DFT results

crystal	system	theory	vibrational entropy at 1300 K by SCPH in a potential corrected to r2SCAN [J/(mol K)]	temperature from which it is stable by SCPH in a potential corrected to r2SCAN [K]	anharmonicity σ, without zero-point motion, at 1300 K by SCPH in a potential corrected to r2SCAN
CsCl-type HfOs	temperature: 1300	self-consistent phonons (a learned potential corrected by r²SCAN, on DFT's structure as the potential relaxed it when warm)	143.4	0.0	0.21